Calculations on Y2Co2Ag intermetallic [P4/mbm] with r2SCAN meta-GGA yield an E above hull of 135 meV per atom, an atomisation energy per atom of 4.19 eV atom⁻¹, an electronic density of states at the Fermi level N(E_F) of 0.63 per eV per atom, a Sommerfeld parameter γ from the bare DOS at E_F of 7.50 mJ/(mol K²) and a volumetric mass density of 6.78 g/cc.

Calculations on In3TeSe3 [R-3] with r2SCAN+rVV10 yield a molar heat capacity at constant volume at 50 K of 84.0 J/(mol K), a molar heat capacity at constant volume at 100 K of 135.8 J/(mol K), a molar heat capacity at constant volume at 200 K of 163.1 J/(mol K), a molar heat capacity at constant volume at 298 K of 169.4 J/(mol K), a molar heat capacity at constant volume at 600 K of 172.9 J/(mol K) and a molar heat capacity at constant volume at 1000 K of 174.3 J/(mol K).

With PBEsol+DMFT, we obtain for the chromium molybdenum boride CrMoB2 [Amm2] a Sommerfeld coefficient γ of 7.124 mJ/(mol K²).

With r2SCAN meta-GGA, we obtain for Rh14CuZn [P4/mmm] an E above hull of 37 meV per atom, an atomisation energy per atom of 5.11 eV atom⁻¹, an electronic density of states at the Fermi level N(E_F) of 1.38 per eV per atom, a Sommerfeld parameter γ from the bare DOS at E_F of 52.2 mJ/(mol K²) and a volumetric mass density of 11.97 g/cc.

Calculations on the nickel zinc arsenide Ni9ZnAs2 [P4/mmm] with PBEsol+DMFT yield a Sommerfeld coefficient γ of 31.12 mJ/(mol K²).

Calculations on Mg4PdGa intermetallic [C2/c] with r2SCAN meta-GGA yield an E above hull of 63 meV per atom, an atomisation energy per atom of 2.60 eV atom⁻¹, an electronic density of states at the Fermi level N(E_F) of 0.35 per eV per atom, a Sommerfeld parameter γ from the bare DOS at E_F of 4.98 mJ/(mol K²) and a volumetric mass density of 3.73 g/cc.

With r2SCAN meta-GGA, we obtain for Y2Ir4InSn3 intermetallic [P-4m2] an E above hull of 116 meV per atom, an atomisation energy per atom of 5.45 eV atom⁻¹, an electronic density of states at the Fermi level N(E_F) of 0.62 per eV per atom, a Sommerfeld parameter γ from the bare DOS at E_F of 14.6 mJ/(mol K²), a volumetric mass density of 11.24 g/cc and an energy of formation including the spin-orbit interaction of -0.543 eV atom⁻¹.

With PBEsol+DMFT, we obtain for Nd2Ru2Al intermetallic [Immm] (under an applied pressure of 5 GPa) a Sommerfeld coefficient γ of 8.645 mJ/(mol K²).

Calculations on LaBiSb [Cmce] with r2SCAN+rVV10 yield an E above hull of 27 meV per atom, an atomisation energy per atom of 4.18 eV atom⁻¹, an electronic density of states at the Fermi level N(E_F) of 0.26 per eV per atom, a Sommerfeld parameter γ from the bare DOS at E_F of 1.83 mJ/(mol K²), a volumetric mass density of 8.14 g/cc and an energy of formation including the spin-orbit interaction of -0.988 eV atom⁻¹.

With PBEsol+DMFT, we obtain for alpha-TiAu (-0.8% axial strain in the [001] direction) a Sommerfeld coefficient γ of 2.932 mJ/(mol K²).

Calculations on the barium palladium antimonide Ba12Pd6Sb [Im-3] with r2SCAN meta-GGA yield an E above hull of 47 meV per atom, an atomisation energy per atom of 3.26 eV atom⁻¹, an electronic density of states at the Fermi level N(E_F) of 0.62 per eV per atom, a Sommerfeld parameter γ from the bare DOS at E_F of 27.7 mJ/(mol K²), a volumetric mass density of 5.43 g/cc and an energy of formation including the spin-orbit interaction of -0.539 eV atom⁻¹.

With r2SCAN meta-GGA, we obtain for Tm2Au2Sn intermetallic [P42/mnm] (remark: 4f levels left out) an E above hull of 36 meV per atom, an electronic density of states at the Fermi level N(E_F) of 0.27 per eV per atom, a Sommerfeld parameter γ from the bare DOS at E_F of 3.20 mJ/(mol K²), a volumetric mass density of 12.68 g/cc and an energy of formation including the spin-orbit interaction of -0.943 eV atom⁻¹.

With r2SCAN meta-GGA, we obtain for the lanthanum cobalt silicide La2Co3Si5 [Ibam] an E above hull of 40 meV per atom, an atomisation energy per atom of 5.16 eV atom⁻¹, an electronic density of states at the Fermi level N(E_F) of 0.52 per eV per atom, a Sommerfeld parameter γ from the bare DOS at E_F of 12.2 mJ/(mol K²) and a volumetric mass density of 6.12 g/cc.

With PBEsol+DMFT, we obtain for Pd3PtNi6 [Pm] (Pm order with 54% unlike pairs) a Sommerfeld coefficient γ of 186.9 mJ/(mol K²).

Calculations on Zr3VSe6 [R-3] with r2SCAN meta-GGA yield an E above hull of 0.0 meV per atom, an atomisation energy per atom of 5.18 eV atom⁻¹, an electronic density of states at the Fermi level N(E_F) of 0.40 per eV per atom, a Sommerfeld parameter γ from the bare DOS at E_F of 9.3 mJ/(mol K²) and a volumetric mass density of 5.78 g/cc.

Calculations on HfTiO [P3m1] (on the lattice of HfZrO) with PBEsol+DMFT yield a Sommerfeld coefficient γ of 2.805 mJ/(mol K²).

With r2SCAN meta-GGA, we obtain for the compound PtGa2 a volumetric change from elements to compound of -2.71 %, a formation enthalpy ΔH_f of -182.4 kJ/mol, an energy above the convex hull of competing phases of -12.6 kJ/mol, a modulus of elasticity in tension of 66.7 GPa, a bulk modulus (K) of 135 GPa and a modulus of rigidity of 24 GPa.

With r2SCAN meta-GGA, we obtain for NbMnFe intermetallic [Imma] an atomisation energy per atom of 4.79 eV atom⁻¹, an electronic density of states at the Fermi level N(E_F) of 0.92 per eV per atom, a Sommerfeld parameter γ from the bare DOS at E_F of 6.48 mJ/(mol K²) and a volumetric mass density of 8.17 g/cc.

Calculations on the nickel selenide Ni2Se [Cmcm] (-1% axial strain in the [001] direction) with PBEsol+DMFT yield a Sommerfeld coefficient γ of 11.847 mJ/(mol K²).

With PBEsol+DMFT, we obtain for La2Ni2Au [Cmmm] a Sommerfeld coefficient γ of 12.355 mJ/(mol K²).

With a learned potential, harmonic, on a structure that the potential relaxed and DFT didn't, we obtain for the thallium chromium oxide TlCrO3 [Pnma] a first phononic band gap edge ratio from a machine-learned interatomic potential (upper/lower, 1 when there is no gap) of 1, an E_ZP (ML potential) of 64.3 meV per atom and a harmonic lattice entropy at 298 K from ML force field phonons of 101.5 J/(mol K).

Calculations on the (110) face of palladium nickel telluride Pd2NiTe4 [C2/m] (7.6 Å thin film) with PBEsol+DMFT yield a Sommerfeld coefficient γ of 10.465 mJ/(mol K²).

With r2SCAN+rVV10, we obtain for MgCd2ZnTe4 [I-4] a S_vib(50 K) of 69.6 J/(mol K), a S_vib(100 K) of 154.4 J/(mol K), a S_vib(200 K) of 272.0 J/(mol K), a S_vib(298 K) of 347.2 J/(mol K), a S_vib(600 K) of 484.0 J/(mol K) and a S_vib(1000 K) of 585.6 J/(mol K).

Calculations on the tantalum tungsten niobium phosphide TaWNb2P4 [Fmm2] with PBEsol+DMFT yield a Sommerfeld coefficient γ of 7.040 mJ/(mol K²).